Simulation summary

| Compound | Space group | System | Functional | (0/−) acceptor level above the valence band [eV] | (0/−) acceptor level below the conduction band [eV] |
|---|---|---|---|---|---|
| Ag2MgSiTe4 | I-42m | Li on Mg's site | r2SCAN+rVV10 with HSE06 band edges | 0.07 | 1.35 |